Computed values

- (H<sub>3</sub>O)BePO<sub>4</sub> in Pna2<sub>1</sub>: DFT (r2SCAN) d<sub>NN</sub>(H–O) 0.99 Å, d<sub>NN</sub>(P–O) 1.49 Å, d<sub>NN</sub>(Be–O) 1.58 Å
- gamma-BaAlF<sub>5</sub>: DFT (r2SCAN) d<sub>NN</sub>(Al–F) 1.75 Å, d<sub>NN</sub>(Ba–F) 2.63 Å
- Ba<sub>4</sub>PAt<sub>3</sub> in Cmmm: r²SCAN+rVV10 d<sub>NN</sub>(Ba–P) 3.15 Å, d<sub>NN</sub>(Ba–At) 3.52 Å
- La<sub>2</sub>Rh<sub>4</sub>Sb<sub>3</sub>As in P-4m2: DFT (r2SCAN) d<sub>NN</sub>(Rh–As) 2.54 Å, d<sub>NN</sub>(Rh–Sb) 2.54 Å, d<sub>NN</sub>(La–Sb) 3.37 Å
- Sr<sub>2</sub>ZnBi<sub>2</sub> intermetallic in Cmc2<sub>1</sub>: r²SCAN+rVV10 d<sub>NN</sub>(Zn–Bi) 2.83 Å, d<sub>NN</sub>(Sr–Bi) 3.28 Å
- W<sub>6</sub>Mo<sub>5</sub>Fe intermetallic in P-1: DFT (r2SCAN) d<sub>NN</sub>(W–Mo) 2.70 Å, shortest W–W bond length 2.70 Å, d<sub>NN</sub>(W–Fe) 2.71 Å
- NaSr3FeO6 in R-3c: r²SCAN+U d<sub>NN</sub>(Fe–O) 1.90 Å, d<sub>NN</sub>(Na–O) 2.34 Å, d<sub>NN</sub>(Sr–O) 2.54 Å
- MgGa<sub>6</sub>Al intermetallic in P4/mmm: DFT (r2SCAN) shortest Ga–Ga bond length 2.44 Å, d<sub>NN</sub>(Ga–Al) 2.70 Å, d<sub>NN</sub>(Mg–Ga) 3.10 Å